When RhTa5 in P4/mmm, tetragonal is calculated with hybrid DFT (HSE06), the unit-cell volume is 103.6 Å³ and the number of formula units Z is 1.
We ran DFT (r2SCAN) on Ga3B2As5 in I-4m2 and found that its unit-cell volume is 377.0 Å³, its number of formula units Z is 2 and its volume per atom is 18.85 Å³.
We ran DFT (r2SCAN) on Ta2Si3C4Ge in I-4m2, tetragonal and found that its unit-cell volume is 272.9 Å³ and its number of atoms in the cell is 20.
We ran PBE+D3(BJ) on TiSSe in P3m1, trigonal and found that its unit-cell volume (3 atoms) is 58.08 Å³.
We ran vdW-DF3-opt2 on BiNdOS2 in P4/nmm, tetragonal and found that its unit-cell volume (Z = 2) is 222.3 Å³.
When NaW2SbO8 in P1 is calculated with r2SCAN+rVV10, the unit-cell volume (12 atoms) is 158.4 Å³.
We ran DFT (r2SCAN) on α-lithium gallium oxide in R-3m, rhombohedral and found that its unit-cell volume (hexagonal axes) is 105.5 Å³ and its number of formula units Z is 3.
We ran HSEsol on Nb5VN6 in P-62m, hexagonal and found that its unit-cell volume is 119.5 Å³ and its number of formula units Z is 1.
When NaNO2 (sodium nitrite) in Amm2, orthorhombic is calculated with DFT (PBEsol), the unit-cell volume is 105.9 Å³, the number of formula units Z is 2 and the volume per atom is 13.24 Å³.
When Hf3AlGe5 in Amm2 is calculated with DFT (r2SCAN), the unit-cell volume (36 atoms) is 636.5 Å³.
We ran DFT (LDA) on InS (indium monosulfide) in P6_3/mmc, hexagonal and found that its unit-cell volume (Z = 4) is 201.4 Å³ and its volume per atom is 25.17 Å³.
We ran DFT (r2SCAN) on VRh7 in Fm-3m and found that its unit-cell volume is 434.5 Å³ and its number of atoms in the cell is 32.
When MgSrO2 in P3_121, trigonal is calculated with DFT (PBEsol), the unit-cell volume is 182.0 Å³ and the number of formula units Z is 3.
We ran PET-MAD-S 1.6+D3(BJ) (machine-learned potential) on AlCl3 (aluminium chloride) in C2/m, monoclinic and found that its unit-cell volume is 353.3 Å³ and its number of atoms in the cell is 16.
When NiTi3MoSi7 in Pmm2, orthorhombic is calculated with DFT (r2SCAN), the unit-cell volume (Z = 1) is 182.4 Å³.
We ran DFT (r2SCAN) on Na4Ru(NO2)6·H2O in C2/c, monoclinic and found that its unit-cell volume is 1221 Å³ and its number of formula units Z is 4.
We ran PET-OMat-S (machine-learned potential) on Sn3PdBa in I4mm, tetragonal and found that its unit-cell volume (Z = 2) is 280.0 Å³ and its volume per atom is 28.00 Å³.
When SiS2 (silicon disulfide) in Pa-3, cubic is calculated with PET-OMat-S+D3(BJ) (machine-learned potential), the unit-cell volume (Z = 4) is 183.0 Å³.
We ran DFT (r2SCAN) on full-Heusler VFe2Si and found that its unit-cell volume is 178.1 Å³ and its number of formula units Z is 4.
When Au2N3I in R-3m is calculated with DFT (PBEsol), the unit-cell volume (hexagonal axes) is 592.3 Å³ and the number of atoms in the cell is 36.
When Ta4Ra5O15 in P-3m1, trigonal is calculated with DFT (r2SCAN), the unit-cell volume (Z = 1) is 361.9 Å³.
We ran DFT (PBEsol) on Ti6Ga2O in Fm-3m and found that its unit-cell volume (36 atoms) is 517.5 Å³.
We ran DFT (PBEsol) on In2Al10P4Bi3As5 in P1, triclinic and found that its unit-cell volume is 594.5 Å³ and its number of formula units Z is 1.
When TiZrSe4 in Imma is calculated with DFT (PBE), the unit-cell volume is 593.6 Å³ and the number of formula units Z is 4.
When CuPbO2Cl in Cmcm, orthorhombic is calculated with r2SCAN+U, the unit-cell volume is 356.6 Å³, the number of formula units Z is 4 and the volume per atom is 17.83 Å³.
When Hf9C4N6 in Cmcm, orthorhombic is calculated with DFT (r2SCAN), the unit-cell volume is 919.6 Å³ and the number of formula units Z is 4.
When MgSiO3 (magnesium metasilicate) in Pbca, orthorhombic is calculated with PET-OMat-S (machine-learned potential), the unit-cell volume is 867.1 Å³ and the number of formula units Z is 16.
When Mg3SrS4 in P4/mmm, tetragonal is calculated with DFT (PBEsol), the unit-cell volume (Z = 1) is 161.1 Å³.
We ran r2SCAN+rVV10 on Cs2Pt (cesium platinide) in Pn-3m, cubic and found that its unit-cell volume (6 atoms) is 371.9 Å³.
When V2TaC2 in P6_3/mmc, hexagonal is calculated with DFT (r2SCAN), the unit-cell volume is 110.7 Å³ and the number of atoms in the cell is 10.
We ran DFT (r2SCAN) on wurtzite gallium antimonide and found that its unit-cell volume is 114.7 Å³ and its number of atoms in the cell is 4.
When Bi2SnHg in Pm-3m, cubic is calculated with PET-OMat-S (machine-learned potential), the unit-cell volume is 473.8 Å³ and the number of formula units Z is 4.